{"formula": "SrNiReO₆", "sg": "C2", "xc": "r2SCAN+U", "hull distance [meV/atom]": 87, "theoretical density [g/cc]": 5.94, "SOC-corrected formation energy [eV per atom]": -1.971}
{"formula": "Rb₃PbHg₂F₉", "sg": "P-3m1", "xc": "r²SCAN", "hull distance [meV/atom]": 22, "atomization energy per atom [eV per atom]": 3.26, "theoretical density [g/cc]": 5.78, "SOC-corrected formation energy [eV per atom]": -2.297}
{"formula": "Ba₄CuIr₂O₉", "sg": "P1", "xc": "r²SCAN", "hull distance [meV/atom]": 0.0, "atomization energy per atom [eV per atom]": 5.24, "theoretical density [g/cc]": 7.72, "SOC-corrected formation energy [eV per atom]": -2.016}
{"formula": "ErCuO₃", "sg": "Pbcm", "xc": "r²SCAN", "remark": "4f levels left out", "hull distance [meV/atom]": 12, "theoretical density [g/cc]": 7.90}
{"formula": "CeTiV2O6", "sg": "P1", "xc": "r2SCAN+U", "hull distance [meV/atom]": 75, "theoretical density [g/cc]": 5.50}
{"formula": "TlMnPuS₃", "sg": "P2₁/m", "xc": "r2SCAN+rVV10", "hull distance [meV/atom]": 41, "atomization energy per atom [eV per atom]": 4.46, "theoretical density [g/cc]": 6.29, "SOC-corrected formation energy [eV per atom]": -1.301}
{"formula": "Ca₈As₅H", "sg": "I-4", "xc": "r2SCAN+rVV10", "hull distance [meV/atom]": 60, "atomization energy per atom [eV per atom]": 3.80, "theoretical density [g/cc]": 3.34}
{"formula": "RbCo2SbBr8", "sg": "R-3", "xc": "r2SCAN+U+rVV10", "hull distance [meV/atom]": 70, "theoretical density [g/cc]": 4.28, "SOC-corrected formation energy [eV per atom]": -0.839}
{"formula": "AgCuAlF₆", "sg": "P-31c", "xc": "r²SCAN", "hull distance [meV/atom]": 50, "atomization energy per atom [eV per atom]": 4.29, "theoretical density [g/cc]": 4.41}
{"formula": "Cs2BaP4O12", "sg": "I-4", "xc": "r²SCAN", "hull distance [meV/atom]": 0.0, "atomization energy per atom [eV per atom]": 5.28, "theoretical density [g/cc]": 3.48}
{"formula": "Na₂HoYSe₄", "sg": "P2/m", "xc": "r2SCAN+rVV10", "remark": "4f levels left out", "hull distance [meV/atom]": 0.0, "theoretical density [g/cc]": 5.12}
{"formula": "Li₂LaPrO₂Se₂", "sg": "P4mm", "xc": "r²SCAN", "remark": "4f levels left out", "hull distance [meV/atom]": 0.0, "theoretical density [g/cc]": 5.33}
{"formula": "Ag₆OF₄", "sg": "Cc", "xc": "r²SCAN", "hull distance [meV/atom]": 58, "atomization energy per atom [eV per atom]": 2.98, "theoretical density [g/cc]": 7.29}
{"formula": "Fe2V4O13", "sg": "P21/c", "xc": "r2SCAN+U", "hull distance [meV/atom]": 0.0, "theoretical density [g/cc]": 3.09, "measured": "Fe2V4O13 (phase not stated): density 3.12 g/cm³ (crystalline phase)"}
{"formula": "YAtCl2", "sg": "C2/m", "xc": "r2SCAN+rVV10", "hull distance [meV/atom]": 25, "theoretical density [g/cc]": 4.36, "SOC-corrected formation energy [eV per atom]": -2.171}
{"formula": "Ba2PrRuO6", "sg": "C2/m", "xc": "r²SCAN", "remark": "4f levels left out", "hull distance [meV/atom]": 0.0, "theoretical density [g/cc]": 6.54, "total magnetization excluding 4f moments [μB per formula unit]": 0.00}
{"formula": "BaCr₂Se₄", "sg": "Pmmn", "xc": "r2SCAN+rVV10", "hull distance [meV/atom]": 0.0, "atomization energy per atom [eV per atom]": 4.22, "theoretical density [g/cc]": 5.14}
{"formula": "CsYCoBr₆", "sg": "C2", "xc": "r2SCAN+U+rVV10", "hull distance [meV/atom]": 56, "theoretical density [g/cc]": 3.73}
{"formula": "La₄GeBi", "sg": "C2/c", "xc": "r²SCAN", "hull distance [meV/atom]": 108, "atomization energy per atom [eV per atom]": 4.39, "theoretical density [g/cc]": 7.08, "SOC-corrected formation energy [eV per atom]": -0.732}
{"formula": "NaAt·2H₂O", "sg": "P-1", "xc": "r2SCAN+rVV10", "hull distance [meV/atom]": 0.0, "theoretical density [g/cc]": 3.58, "SOC-corrected formation energy [eV per atom]": -1.096}
{"formula": "LiCrAmF₆", "sg": "P2₁/c", "xc": "r2SCAN+U", "hull distance [meV/atom]": 53, "theoretical density [g/cc]": 5.87, "SOC-corrected formation energy [eV per atom]": -3.356}
{"formula": "Sr₂NpMoO₆", "sg": "P2₁/c", "xc": "r2SCAN+U", "hull distance [meV/atom]": 0.0, "theoretical density [g/cc]": 7.03, "SOC-corrected formation energy [eV per atom]": -3.097}
{"formula": "K₂Na₃OsO₆", "sg": "C2/m", "xc": "r²SCAN", "hull distance [meV/atom]": 47, "atomization energy per atom [eV per atom]": 4.05, "theoretical density [g/cc]": 4.20, "SOC-corrected formation energy [eV per atom]": -1.546}
{"formula": "Ba₂Zn₂As₃", "sg": "C2/m", "xc": "r2SCAN+rVV10", "hull distance [meV/atom]": 22, "atomization energy per atom [eV per atom]": 3.39, "theoretical density [g/cc]": 5.71}